Simulation summary

[r²SCAN] Cu2InGaPb4 (Ima2): volume of the unit cell = 755.8 Å³, number of atoms in the cell = 32
[r2SCAN+rVV10+SOC] Ca2ZnHgAs2 (Cm): volume of the unit cell = 285.0 Å³, number of formula units Z = 2